First-principles data

Task: estimate the r2SCAN+U result for triclinic Mo2MgLa4O12 (space group No. 2) (remark: without scattering by spins).
Answer: lattice thermal conductivity along the a axis at 300 K from the Boltzmann transport equation with r2SCAN+U 2.56 W/(m·K), r2SCAN+U phonon thermal conductivity in the b direction at 300 K from the Boltzmann transport equation 1.95 W/(m·K), κL along c at 300 K (r2SCAN+U, phonon BTE) 2.63 W/(m·K), phonon thermal conductivity κph in the direction where it is highest, from the Boltzmann equation with r2SCAN+U at 300 K 2.67 W/(m·K) and directionally averaged isotopically pure lattice thermal conductivity κ_lat at 300 K from the Boltzmann transport equation with r²SCAN+U 2.38 W/(m·K)